Computed values

Task: estimate the PBE+D3(BJ) result for CaNTe₃ (space group #148).
Answer: conventional cell volume (hexagonal axes, Z = 6) 831.9 Å³

Q: What does DFT (PBEsol) give for Ge₂Si₂C (space group #44)?
A: The volume of the conventional unit cell (20 atoms) is 337.1 Å³.